r2SCAN meta-GGA run on tetragonal Cr3 Fe1 Ni12 (space group P4/mmm) finished: electronic density of states at the Fermi level N(EF) = 1.06 per eV per atom
r2SCAN meta-GGA run on orthorhombic Ca1 Co1 Si3 (space group Cmmm) finished: plasma energy ħω_p = 4.12 eV, rms electron group velocity at EF = 4.67 ×10⁵ m/s, ρ0 × λ = 14.7 ×10⁻¹⁶ Ω m², lowest free-carrier plasma energy = 3.10 eV, maximum plasma energy ħω_p = 5.06 eV, ρ × λ (best axis) = 10.0 ×10⁻¹⁶ Ω m²